Task: estimate the DFT-PBEsol result for Ag2Mo in R-3m.
Answer: minimum optical phonon frequency ω_min at the Γ point (imaginary modes negative) 66.32 1/cm

Q: What does HSE06 + spin-orbit coupling give for p-type transport in N3PZr in C2/c?
A: The thermoelectric power at 300 K and a carrier density of 1e+18 cm⁻³ is 558 μV/K, the thermoelectric power at 300 K and a carrier density of 1e+19 cm⁻³ is 361 μV/K, the thermoelectric power at 300 K and a carrier density of 1e+20 cm⁻³ is 178 μV/K and the thermoelectric power at 300 K and a carrier density of 1e+21 cm⁻³ is 51 μV/K.

Q: What does r2SCAN+rVV10 give for CuGa5Te8 in P-42m?
A: The principal EFG component Vzz at the Cu site is -1.22 ×10²¹ V/m², the EFG asymmetry (Cu) is 0.00, the size of the Cu NMR quadrupolar coupling CQ is 6.47 MHz and the highest Cu NQR frequency is 3.24 MHz.

Q: What does DFT-r2SCAN give for BiNdO3 in R3c?
A: The max. principal κL (300 K, BTE, r2SCAN) is 3.34 W/mK.

Task: estimate the r2SCAN+rVV10 result for HfS6Zr in Pm.
Answer: S a-axis RMS displacement at 298 K 0.092 Å, rms displacement of S along the b axis at 298 K 0.094 Å and square root of the c-axis mean-square displacement (MSD) of S at 298 K 0.100 Å

Task: estimate the r2SCAN+rVV10 result for HI2 in C2/m.
Answer: DOS at EF 0.17 per eV per atom

Task: estimate the DFT-r2SCAN result for CSi2 in P4_2/ncm.
Answer: net magnetization 0.00 μB/atom

Task: estimate the DFT-r2SCAN result for BNaO3Sr in P2_1/c.
Answer: formation energy relative to the convex hull 0.0 meV per atom, cohesive energy per atom 5.69 eV atom⁻¹ and theoretical density 3.86 g/cm^3
When BNaO3Sr (P21/c) is measured, the density is 3.824 g/cm³ (X-ray density, powder X-ray diffraction).

Task: estimate the r2SCAN+U shifted to the HSE06 gap result for CsMoO6U in Imma.
Answer: RI (long-wavelength limit) 2.41, ion-clamped dielectric constant 5.79, real refractive index (589 nm) 2.66, Δn(λ → ∞) 0.163, optical birefringence at 589 nm 0.467 and photon energy hν at the 1 per micron onset of direct absorption 1.06 eV

Q: What does DFT-r2SCAN give for NiPt6Zn5 in Immm?
A: The stiffness coefficient c44 is 92.2 GPa, the stiffness coefficient c55 is 110 GPa and the stiffness coefficient c66 is 89.9 GPa.

Q: What does r2SCAN, against HSE06's band edges give for H(i) in Ge5O14Tl8 in R-3c?
A: The donor level below the CBM is 0.74 eV, the energy of the defect's acceptor level (E_VBM = 0) is 2.27 eV, the ionization energy of the deepest defect level, measured from the nearer band edge is 0.74 eV and the H⁺ interstitial formation energy at the top of the valence band (chemical potential from H2 gas) is -0.71 eV.

Q: What does r2SCAN+rVV10 give for AgBr (100) [Fm-3m] grown on In4Se3 (010) [Pnnm]?
A: The W_sep is 0.39 J m-2, the shortest nearest-neighbor distance across the interface is 2.63 Å and the potential step due to the interface dipole is 0.44 eV.

Task: estimate the anisotropic Eliashberg theory in r2SCAN result for Al2Ni3Ti in P-3m1.
Answer: superconducting transition temperature from anisotropic Eliashberg theory in r2SCAN, including any correction for spin-orbit coupling 0.9 K

Q: What does r2SCAN+rVV10 with HSE06 band edges give for an AlP (110) [F-43m]/NaBiO3 (0001) [R-3] stack?
A: The VBO (AlP relative to NaBiO3) is 1.03 eV and the CBO (AlP relative to NaBiO3) is 0.67 eV.

Q: What does DFT-HSE06 give for In2STe2 in Imm2?
A: The calculated band-gap energy is 1.82 eV.

Q: What does optB88-vdW give for Sc3GeSe2 in Immm?
A: The DOS near EF (about ±0.2 eV) is 0.362 states/eV per atom.

Task: estimate the DFT-r2SCAN result for MgIr in Cmmm.
Answer: C_abs/V of a small sphere in water (400–700 nm) 16 μm²/μm³ and C_abs/V of a small sphere in water (700–1350 nm) 4.6 μm²/μm³

Q: What does DFT-HSE06 give for C22H18CuLu2N2O18 in P-1?
A: The calculated band gap of the monolayer is 4.01 eV.

Task: estimate the DFT-HSE06 result for BaCuSn3 in I4mm ((100) biaxial strain, ε = -1%) (remark: without LO-TO splitting).
Answer: maximum zone-center phonon frequency (no LO-TO splitting) 167 1/cm

Q: What does r2SCAN+rVV10 give for As4CdLi2O12 in R-3?
A: The net magnetization is 0.00 μB/atom.

Task: estimate the r2SCAN+rVV10 result for C11H12F6 in P-1.
Answer: energy separation between the two highest valence bands 0.09 eV

Task: estimate the DFT-r2SCAN result for Cd4SnS5 in I4/mmm.
Answer: DOS near EF (about ±0.2 eV) 0.085 states/eV per atom

Q: What does DFT-r2SCAN give for La3Ga11 in Immm?
A: The plasma energy is 4.07 eV, the RMS Fermi velocity is 6.90 ×10⁵ m/s, the electrical resistivity times electron MFP is 22.1 ×10⁻¹⁶ Ω m², the smallest intraband plasma frequency is 4.01 eV, the max. plasma freq. is 4.10 eV and the product of resistivity and electron mean free path along the most favourable axis is 21.3 ×10⁻¹⁶ Ω m².

Q: What does r2SCAN with HSE06 band edges give for Si(P) in marcasite-type P2Ru in Pnnm (in the growth regime where the defect forms most readily) (remark: further charges may be stable)?
A: The formation energy at the VBM for charge state -1 is 1.52 eV.

Q: What does DFT-r2SCAN give for CFeY2 in Immm ((001) biaxial strain, ε = +1%)?
A: The net magnetization is 0.39 μB/atom.

Q: What does DFT-r2SCAN give for NbNi2Zr3 in Fd-3m?
A: The calculated band-gap energy is 0.00 eV.

Task: estimate the DFT-r2SCAN result for Ca4O9Ta2 in P6_3/m.
Answer: calculated minimum direct band gap 5.20 eV and calculated electronic band gap Eg with SOC included 5.03 eV

Q: What does r2SCAN+rVV10 give for P63/mmc MoS2(0001) on P63/mmc YSF(0001)?
A: The W_sep is 0.276 J m-2, the shortest nearest-neighbor distance across the interface is 2.91 Å and the potential step due to the interface dipole is -0.573 eV.

Q: What does DFT-r2SCAN give for Na2CaNpF8 in I-4m2?
A: The atomic volume is 13.4 Å³/atom.

Task: estimate the DFT-r2SCAN result for MnS4SnZn in Imma.
Answer: principal EFG component Vzz at the Zn site -3.01 ×10²¹ V/m², EFG asymmetry (Zn) 0.62, size of the Zn NMR quadrupolar coupling CQ 8.89 MHz, highest Zn NQR frequency 2.50 MHz, principal EFG component Vzz at the Mn site 1.26 ×10²¹ V/m² and EFG asymmetry (Mn) 0.62

Task: estimate the r2SCAN+U result for CoMn3O16P4 in Pm.
Answer: stiffness coefficient c46 -2.3 GPa

Q: What does DFT-r2SCAN give for Au4Ga3MgSr2 in P-4m2?
A: The DOS at EF is 0.53 per eV per atom.